Calculated properties

| Compound | Symmetry | System | Theory | Remark | Result |
|---|---|---|---|---|---|
| LiAuNb | Cmme | - | r²SCAN | - | longest distance from Nb to its first shell of neighbours 3.054 Å |
| CoMn$_{3}$ | P4/mmm | - | r2SCAN + SOC | - | magnetic anisotropy constant 0.65 MJ/m³; magnetic anisotropy energy 0.052 meV per magnetic atom; magnetic anisotropy field 1.5 T; magnetic hardness parameter 0.85; bound on the energy product 225 kJ/m³; spin magnetisation 1.06 T |
| In$_{2}$AsP | Pmc2$_{1}$ | - | GGA-PBEsol | - | energy relative to the Cm order -2.305 meV/atom |
| CrZnLiF$_{6}$ | P$\bar{3}$1c | - | r2SCAN+U | - | mean electron mass 5.20 electron masses |
| cubic KCl(110)/orthorhombic Ag$_{2}$SiO$_{3}$(011) | - | - | r2SCAN+rVV10 | - | work of separation 1.02 J/m²; shortest distance across 2.51 Å; interface dipole -0.799 eV |
| NH$_{4}$PO$_{2}$N$_{2}$H$_{4}$ | P2$_{1}$/c | - | r2SCAN+rVV10 | - | elastic constant (C46) -1.4 GPa |
| clinoenstatite (MgSiO$_{3}$) | P2$_{1}$/c | absolute temperature 600 K | r²SCAN | - | median free path (heat carriers) 16 nm; median speed (heat carriers) 4.4 km/s; median lifetime (heat carriers) 2.9 ps |
| TiIn$_{3}$Cl$_{6}$ | P2$_{1}$/c | - | r2SCAN+U+rVV10 | - | site moments (Ti) 0.83 μB |
| AuSrSi | P$\bar{6}$m2 | - | HSE | - | elastic constant C13 43.01 GPa; elastic constant C33 70.72 GPa; elastic constant C44 30.21 GPa; Poisson's ratio (Hill average) 0.296; longitudinal speed of sound in a polycrystal 3.871 km/s; transverse speed of sound in a polycrystal 2.083 km/s |
| HfSiO$_{4}$ | I4$_{1}$/amd | titanium-lanthanum pair (Ti$_{\mathrm{Hf}}$–La$_{\mathrm{Hf}}$) | HSE | - | transition level above valence band (-1/-2) 4.10 eV; transition level below conduction band (-1/-2) 3.14 eV; transition level above valence band (-2/-3) 6.62 eV; transition level below conduction band (-2/-3) 0.62 eV |
| (110)-oriented AgNiMg$_{2}$ surface | Fm$\bar{3}$m | slab thickness = 11.1 Å | DFT-LDA | doubtful: it includes the strain energy of another functional's geometry | surface energy 1.21 J/m² |
| Hf$_{2}$Sr$_{3}$O$_{7}$ | Ccce | - | r²SCAN | - | net moment 0.00 μB per atom |
| hexagonal NbB$_{2}$(0001)/antifluorite Rh$_{2}$P(110) | - | - | r2SCAN+rVV10 | - | work of separation 4.55 J/m²; shortest distance across 2.44 Å; contact potential -0.32 eV |
| SrAs | P$\bar{6}$2m | holes | r2SCAN + SOC | The undoped crystal's own electrons and holes change the coefficient by 10 μV/K or more up to 10¹⁸ per cm³ at 300 K, up to 10¹⁹ at 600 K and up to 10²⁰ at 900 K, and the second set's often at heavier doping and lower temperature too. Those values, of which some even have their sign reversed, hang on the gap, and on giving electrons and holes the same relaxation time. r2SCAN usually makes a gap too narrow. HSE06 gives these bands a gap of 0.55 eV | Seebeck coefficient at 900 K (doping 1e+18 per cm³) -164 μV/K; Seebeck coefficient at 900 K (doping 1e+19 per cm³) -73 μV/K; Seebeck coefficient at 900 K (doping 1e+20 per cm³) 197 μV/K; Seebeck coefficient at 900 K (doping 1e+21 per cm³) 85 μV/K |
| ScBiTe$_{3}$ | R3m | - | r2SCAN+rVV10 and r2SCAN | - | largest shear thickness coupling k2 5.0 %; largest clamped film e31f 0.60 C/m²; largest harvesting figure 0.9 GPa |
| CoRu$_{4}$Mo | R3 | biaxial ε$_{∥}$ = +0.8%, (0001) plane | GGA-PBEsol | - | density of states within about 0.2 eV of the Fermi level 1.185 states/eV per atom; energy relative to the unstrained cell 3.119 meV/atom; mean in-plane stress, positive in tension 4.668 GPa |
| AlCd$_{8}$ | I4/mmm | - | PET-OMat-S (machine-learned potential) | - | lowest optical phonon at the zone centre (negative if imaginary) 32.50 cm⁻¹ |
| InTlRbCl$_{6}$ | P312 | - | r2SCAN+rVV10 | - | field gradient Vzz (Rb) -1.07 ×10²¹ V/m²; field gradient's asymmetry (Rb) 0.01; quadrupole coupling size (Rb) 3.45 MHz; highest NQR line (Rb) 1.72 MHz; field gradient Vzz (Tl) 5.06 ×10²¹ V/m²; field gradient's asymmetry (Tl) 0.00 |
| La2Ir2Ag | Immm | - | r²SCAN | - | volume 22.8 Å³ per atom |
| non-crystalline Zr–O (33.3 at.% Zr and 66.7 at.% O) | - | lithium interstitial (Li$_{\mathrm{i}}$), averaged over sites | r²SCAN | the same calculation in HSE06 failed its lab check; a learned potential made the glass | transition level above valence band (+1/0) 3.74 eV |
| YLa$_{3}$K$_{4}$Te$_{8}$ | R$\bar{3}$m | - | r2SCAN+rVV10 | - | mean Bader basin volume (K) 22.5 Å³; mean Bader basin volume (La) 23.7 Å³; mean Bader basin volume (Y) 17.0 Å³; mean Bader basin volume (Te) 52.8 Å³ |
| Al$_{4}$AuBa$_{2}$Si$_{3}$ | P$\bar{4}$m2 | - | r²SCAN | - | interband ε2 (0.5 eV) 64; interband ε2 (0.75 eV) 32; interband ε2 (1 eV) 28; interband ε2 (1.25 eV) 27; interband ε2 (1.5 eV) 27; interband ε2 (2 eV) 20 |
| Al$_{2}$Pd$_{3}$ | P6$_{3}$/mmc | - | r²SCAN | - | states at the Fermi level per eV per atom of its element (Pd 4d) 0.12; states at the Fermi level per eV per atom of its element (Al 3p) 0.27 |
| Sr$_{5}$As$_{2}$OSe | Cmc2$_{1}$ | - | HSE | - | calculated least direct gap 1.69 eV; calculated band gap with spin-orbit coupling 1.60 eV |
| cubic CoSi(111)/hexagonal AlN(0001)A | - | - | r2SCAN+rVV10 | - | shortest distance across 1.82 Å; interface dipole 2.27 eV |
| SnSc$_{5}$Si$_{2}$ | I4/mcm | - | r²SCAN | - | mean Bader charge (Sc) 1.32 e; mean Bader charge (Sn) -2.42 e; mean Bader charge (Si) -2.10 e |
| AuRhS$_{2}$O$_{8}$ | C2/m | - | r²SCAN | has imaginary modes | electronic permittivity 4.07; refractive index 2.02; birefringence 0.244; reflectance below the gap 0.114; electronic polarisability 20.2 Å³ per formula unit; highest polar longitudinal frequency 1212 cm-1 |
| ZrScCuSe$_{4}$ | Imma | holes | r2SCAN + SOC | The undoped crystal's own electrons and holes change the coefficient by 10 μV/K or more up to 10¹⁹ per cm³ at 300 K, up to 10²⁰ at 600 K and up to 10²⁰ at 900 K, and the second set's often at heavier doping and lower temperature too. Those values, of which some even have their sign reversed, hang on the overlap, and on giving electrons and holes the same relaxation time. r2SCAN can close a real gap. HSE06 gives these bands a gap of 0.31 eV | highest power factor over relaxation time (with a coefficient of at least 100 microvolt per K, 300 K) 4.2 ×10¹⁰ W/(m K² s); highest power factor over relaxation time (with a coefficient of at least 100 microvolt per K, 600 K) 21 ×10¹⁰ W/(m K² s) |
| interface between Sb(0001) and scheelite-structured CaMoO$_{4}$(001) | - | - | r2SCAN+rVV10 with HSE06 band edges | - | electron barrier 0.64 eV |
| ZnAgPS$_{4}$ | I$\bar{4}$ | n-type conduction | r2SCAN + SOC | - | Seebeck coefficient at 600 K (doping 1e+18 per cm³) -780 μV/K; Seebeck coefficient at 600 K (doping 1e+19 per cm³) -582 μV/K; Seebeck coefficient at 600 K (doping 1e+20 per cm³) -384 μV/K; Seebeck coefficient at 600 K (doping 1e+21 per cm³) -187 μV/K |
| CuLuCaSeS$_{2}$ | Cmcm | - | r²SCAN | - | electron density of states mass 0.96 m_e; effective density of conduction states at 300 K 2.4e+19 per cm³; distance to the next conduction band 0.36 eV; hole mass 1.0 m_e; hole density of states mass 2.0 m_e; effective density of valence states at 300 K 6.9e+19 per cm³ |
| Ga$_{2}$PtLa | Cmcm | - | r²SCAN | - | electrons per atom (filled shells, Ga 4s) 1.1; band centre from the Fermi level (filled shells, Ga 4s) -6.29 eV; electrons per atom (filled shells, Ga 4p) 2.1; band centre from the Fermi level (filled shells, Ga 4p) -2.73 eV |